## BaLaNbO5 in #1
r2SCAN meta-GGA results
volume of the unit cell (56 atoms): 855.1 Å³

## HgPtSeS in #8
HSE06 hybrid DFT results
unit cell volume: 203.3 Å³
number of atoms in the cell: 8

## LiPtAgGa in F-43m
MACE-MPA-0 (machine-learned potential) results
unit-cell volume (Z = 4): 248.4 Å³

## Hf3Si5C8 in #81
r2SCAN meta-GGA results
unit-cell volume: 196.3 Å³
number of formula units Z: 1
volume per atom: 12.27 Å³

## NaAg3ZrS4 in #215
GGA-PBEsol results
cell volume: 218.6 Å³
number of formula units Z: 1
volume per atom: 24.29 Å³

## VPb2 in P6222
HSE12 results
remark: not the ground state
cell volume V (Z = 3): 233.3 Å³

## Nb4Si3 in #220
r2SCAN meta-GGA results
cell volume V (Z = 4): 456.1 Å³
volume per atom: 16.29 Å³

## ZrMoSe4 in #187
DFT-LDA results
unit cell volume (Z = 1): 127.8 Å³

## GeSi2N4 in #6
GGA-PBEsol results
unit cell volume: 155.1 Å³
number of atoms in the cell: 14
volume per atom: 11.08 Å³

## In3Ga in Cmmm
r2SCAN meta-GGA results
unit-cell volume: 194.0 Å³
number of formula units Z: 2
volume per atom: 24.25 Å³

## ScAlAs2 in R-3m
PET-OMAD-S (machine-learned potential) results
unit cell volume (hexagonal axes): 228.4 Å³
number of atoms in the cell: 12

## BaSeF6 in #166
r2SCAN meta-GGA results
cell volume V (hexagonal axes): 356.9 Å³
number of atoms in the cell: 24

## wurtzite GaN in #186
r2SCAN meta-GGA results
cell volume V: 45.68 Å³
number of atoms in the cell: 4

## K2ZnV2O7 in #15
r2SCAN+U results
volume of the unit cell: 790.1 Å³
number of formula units Z: 4

## rocksalt CdO
r2SCAN meta-GGA results
unit cell volume: 104.2 Å³
number of formula units Z: 4

## Cr5Sn in #65
GGA-PBEsol results
unit cell volume: 150.7 Å³
number of formula units Z: 2